silver iron gallium telluride AgFe$_2$GaTe$_4$ (space group I$\bar{4}$2m, No. 121)
functional: HSE06 fit to orders, Monte Carlo
remark: classical, and 310 K with the quantum factor
T_N from exchange constants fitted to HSE06 energies of spin configurations: 207 K